According to r2SCAN+rVV10, the tetragonal LaOF(100)/trigonal Nd2O2Se(01-11) interface, fit 3 has an interfacial work of separation of 0.991 J m-2, a shortest interatomic distance across the interface of 2.34 angstrom and an interface dipole potential step ΔV of -1.43 eV.
At the r2SCAN level, Zr5CP3 (P63/mcm) shows a reflectance (λ = 450 nm) of 47 %, a reflectance (λ = 550 nm) of 54 %, a reflectance (λ = 633 nm) of 56 % and a reflectance (λ = 650 nm) of 56 %.
At the r2SCAN+U level, LiMoSb2O8 (Cmmm) shows a hull distance of 68 meV per atom, a crystal density of 5.82 g/cm³ and a ΔE_f with SOC of -1.791 eV per atom.
At the HSE06 level, PaSeBr (Pmmn) shows a calculated bandgap of 0.15 eV.
According to r2SCAN+DMFT at 600 K with a fixed double counting, paramagnetic, Ta5Ga2C3 (R-3m) has a paramagnetic DMFT band gap of 0.0 eV, a m*/m_band (DMFT) of 1.06, a DMFT electronic specific heat coefficient per formula unit of 5.3 mJ/(mol K²), a largest unscreened (instantaneous) local moment along one axis within DMFT of 1.65 μ_B and a max. long-lived local moment m_z (DMFT, PM phase) of 0.07 μ_B.
At the HSE06 level, ordered Sc0.125Ga0.75Al0.125N (P-42m) shows a calculated direct band gap of 3.702 eV.
At the r2SCAN + SOC level, Cu2InGaTe4 (I-42m) (remark: The undoped crystal's own electrons and holes change the coefficient by 10 μV/K or more up to 10¹⁸ per cm³ at 300 K, up to 10¹⁹ at 600 K and up to 10²⁰ at 900 K, and the second set's often at heavier doping and lower temperature too. Those values, of which some even have their sign reversed, hang on the gap, and on giving electrons and holes the same relaxation time. r2SCAN usually makes a gap too narrow. HSE06 gives these bands a gap of 0.62 eV) shows an undoped electrical conductivity over relaxation time along the a axis at 300 K of 0.096 ×10¹⁸ per Ω m s, an undoped electrical conductivity over relaxation time along the a axis at 600 K of 1.0 ×10¹⁸ per Ω m s, an undoped electrical conductivity over relaxation time along the a axis at 900 K of 3.0 ×10¹⁸ per Ω m s, a σ_cc/τ at zero doping and T = 300 K of 0.090 ×10¹⁸ per Ω m s, a σ_cc/τ at zero doping and T = 600 K of 0.93 ×10¹⁸ per Ω m s and a σ_cc/τ at zero doping and T = 900 K of 2.6 ×10¹⁸ per Ω m s.
According to r2SCAN, V6NiP (Pm-3) has a volume per atom of 12.4 Å3/atom.